| Compound | Space group | Theory | Result |
|---|---|---|---|
| CuSi | Immm | HSE06 | unit-cell volume 113.0 Å³; number of formula units Z 4 |
| SiZn4 | R-3m | r²SCAN | unit-cell volume (hexagonal axes) 218.7 Å³; number of atoms in the cell 15 |
| Cd6SSe2Te3 | Pmm2 | N12 | unit-cell volume (12 atoms) 369.5 Å³ |
| BaPb3 | Pm-3m | r²SCAN | unit-cell volume (4 atoms) 133.4 Å³; volume per atom 33.35 Å³ |